Compound & Space group & Functional & Minimum electron effective mass m*_e,min over all directions [m0] & Conduction-band effective mass along the heaviest axis [m0] & m*_DOS (electrons) [m0] & N_C (300 K) [cm⁻³] & Hole effective mass along the lightest direction [m0] & m*_DOS,h [m0] \\
\hline
Cs2KRh(CN)6 & #14 & HSE06 with spin–orbit coupling & 11 & 41 & 14 & 1.3e+21 & 44 & 19 \\